Rh2NbSn (space group I4/mmm) | r2SCAN | principal EFG component Vzz at the Rh site: -0.58 ×10²¹ V/m² | (Vxx − Vyy)/Vzz at the Rh site: 0.00 | principal EFG component Vzz at the Nb site: 2.85 ×10²¹ V/m² | (Vxx − Vyy)/Vzz at the Nb site: 0.00 | absolute value of the nuclear quadrupole coupling constant of niobium: 22.1 MHz | highest NQR transition frequency for Nb: 3.68 MHz
Cs2Pu3O8(TeO3)2 (space group P-1) | r2SCAN+U | principal EFG component Vzz at the Cs site: -7.01 ×10²¹ V/m² | (Vxx − Vyy)/Vzz at the Cs site: 0.75 | absolute value of the nuclear quadrupole coupling constant of cesium: 0.581 MHz | highest NQR transition frequency for Cs: 0.117 MHz | principal EFG component Vzz at the Te site: -45.5 ×10²¹ V/m² | (Vxx − Vyy)/Vzz at the Te site: 0.18
Ni3Ge (space group Pmmn) | r2SCAN | principal EFG component Vzz at the Ge site: 0.69 ×10²¹ V/m² | (Vxx − Vyy)/Vzz at the Ge site: 0.15 | absolute value of the nuclear quadrupole coupling constant of germanium: 3.27 MHz | highest NQR transition frequency for Ge: 0.543 MHz
NbMoPt6 (space group Pmm2) | r2SCAN | principal EFG component Vzz at the Nb site: 3.77 ×10²¹ V/m² | (Vxx − Vyy)/Vzz at the Nb site: 0.20 | absolute value of the nuclear quadrupole coupling constant of niobium: 29.2 MHz | highest NQR transition frequency for Nb: 4.85 MHz | principal EFG component Vzz at the Mo site: -1.97 ×10²¹ V/m²
Ta4Nb2C3P3 (space group C2/c) | r2SCAN | principal EFG component Vzz at the Nb site: -0.83 ×10²¹ V/m² | (Vxx − Vyy)/Vzz at the Nb site: 0.05 | absolute value of the nuclear quadrupole coupling constant of niobium: 6.46 MHz | highest NQR transition frequency for Nb: 1.08 MHz
CaPd3Ga5 (space group Cmcm) | r2SCAN | principal EFG component Vzz at the Ca site: 1.44 ×10²¹ V/m² | (Vxx − Vyy)/Vzz at the Ca site: 0.48 | absolute value of the nuclear quadrupole coupling constant of calcium: 1.42 MHz | highest NQR transition frequency for Ca: 0.297 MHz
C9H8MnO6 (space group P2_1) | r2SCAN+rVV10 | principal EFG component Vzz at the Mn site: 2.04 ×10²¹ V/m² | (Vxx − Vyy)/Vzz at the Mn site: 0.56 | absolute value of the nuclear quadrupole coupling constant of manganese: 16.3 MHz | highest NQR transition frequency for Mn: 4.62 MHz
Mn22NiC6 (space group Fm-3m) | r2SCAN | principal EFG component Vzz at the Ni site: 0.34 ×10²¹ V/m² | (Vxx − Vyy)/Vzz at the Ni site: 0.23 | absolute value of the nuclear quadrupole coupling constant of nickel: 1.32 MHz | highest NQR transition frequency for Ni: 0.668 MHz | principal EFG component Vzz at the C site: 0.65 ×10²¹ V/m² | (Vxx − Vyy)/Vzz at the C site: 0.27